DFT results

With PBEsol, quasi-harmonic to first order, at constant pressure, with the electrons' part, if any, we obtain for YZn4Al4P8 (P-3m1) a heat capacity at constant pressure at 300 K by PBEsol of 374 J/(mol K).
With PBEsol, quasi-harmonic to first order, at constant pressure, with the electrons' part, if any, we obtain for Tm4IrHg2Cd (P4/mmm) a heat capacity at constant pressure at 300 K by PBEsol of 204.8 J/(mol K).